Crystal & Symmetry & Case & Method & Remark & Result \\
\hline
LiBiP$_2$Se$_6$ & R$\bar{3}$ & - & r2SCAN+rVV10 & - & field gradient Vzz (Li) -0.015 ×10²¹ V/m²; field gradient's asymmetry (Li) 0.00; quadrupole coupling size (Li) 0.014 MHz; highest NQR line (Li) 0.007 MHz; field gradient Vzz (Bi) 2.58 ×10²¹ V/m²; field gradient's asymmetry (Bi) 0.00 \\
ScAlF6 & R-3 & - & WC & doubtful: it includes the strain energy of another functional's geometry & energy of formation -3.8 eV/atom \\
Sc2NiAgC & P4/mmm & - & DFT (r2SCAN) & - & log moment slope with log volume 8.92; hydrostatic bulk modulus 125 GPa \\
Sc$_3$CoAl$_3$Ge$_2$ & P$\bar{6}$2m & +0.5% biaxial strain in the (10-10) plane & DFT (LDA) & - & density of states within about 0.2 eV of the Fermi level 0.320 states/eV per atom; energy relative to the unstrained cell 0.657 meV/atom; mean in-plane stress, positive in tension 1.252 GPa \\
W$_{0.744}$Mo$_{0.256}$S$_2$ & R3m & disordered solid solution & hybrid DFT (HSE06) & - & theoretical band gap with spin-orbit coupling 1.52 eV; least direct gap at the points calculated 2.23 eV; theoretical gap bowing 0.15 eV \\
Hf3Zr3N2 & R32 & at 6 GPa & DFT (r2SCAN) & - & density of states within about 0.2 eV of the Fermi level 0.694 states/eV per atom \\
Ge$_4$Te$_9$ & Pca2$_1$ & - & r2SCAN+rVV10 & - & electron mass within layers 0.64 m_e; electron density of states mass 0.97 m_e; effective density of conduction states at 300 K 2.4e+19 per cm³; distance to the next conduction band 0.07 eV; hole mass 1.1 m_e; hole mass within layers 0.86 m_e \\
Ba$_2$LaNbO$_6$ & C2/m & N$_\text{O}$, site 8j at 0.04 0.27 0.32 & DD-RSH-CAM & further charges may be stable & transition level above valence band (+3/+2) 2.44 eV; transition level below conduction band (+3/+2) 3.30 eV; transition level above valence band (+2/+1) 2.73 eV; transition level below conduction band (+2/+1) 3.01 eV; transition level above valence band (+1/-1) 2.85 eV; transition level below conduction band (+1/-1) 2.89 eV \\